{"formula": "Zn3S2Se", "sg": "I-4m2", "xc": "GGA-PBEsol", "unit-cell volume [Å³]": 242.2, "number of atoms in the cell": 12, "volume per atom [Å³]": 20.18}
{"formula": "hexagonal Ir", "sg": "P63/mmc", "xc": "PET-MAD-S 1.6 (machine-learned potential)", "unit-cell volume [Å³]": 57.33, "number of atoms in the cell": 4}
{"formula": "orthorhombic Sn2IrU", "sg": "Immm", "xc": "GGA-PBEsol", "unit-cell volume (Z = 8) [Å³]": 713.9}
{"formula": "orthorhombic MoHoN2", "sg": "Pnma", "xc": "r²SCAN", "unit-cell volume (Z = 4) [Å³]": 189.0}
{"formula": "orthorhombic Zn3TiSc2", "sg": "Cmmm", "xc": "GGA-PBEsol", "unit-cell volume (12 atoms) [Å³]": 202.6}
{"formula": "NaLu2HF6", "sg": "C2/m", "xc": "r²SCAN", "unit-cell volume [Å³]": 992.8, "number of formula units Z": 8}
{"formula": "orthorhombic Pt5Er", "sg": "Cmmm", "xc": "GGA-PBEsol", "unit-cell volume [Å³]": 212.5, "number of atoms in the cell": 12, "volume per atom [Å³]": 17.71}
{"formula": "La4NiMn3O12", "sg": "P-1", "xc": "r²SCAN+rVV10", "unit-cell volume [Å³]": 233.4, "number of atoms in the cell": 20, "volume per atom [Å³]": 11.67}
{"formula": "monoclinic Cd2Ag3CuGe2S4Se4", "sg": "C2", "xc": "HSE", "unit-cell volume [Å³]": 769.0, "number of atoms in the cell": 32}
{"formula": "rhombohedral MoNb2V2C5", "sg": "R-3m", "xc": "GGA-PBE", "unit-cell volume (hexagonal axes, 30 atoms) [Å³]": 306.3}
{"formula": "cubic Laves phase Al2Lu", "xc": "GGA-PBEsol", "unit-cell volume (Z = 8) [Å³]": 454.0}
{"formula": "rock-salt YbSe", "sg": "Fm-3m", "xc": "GGA-PBE", "unit-cell volume [Å³]": 200.9, "number of formula units Z": 4}